DFT results

At the r2SCAN level, Ho5RhAu9 (I4mm) shows a unit cell volume (Z = 2) of 604.2 Å³.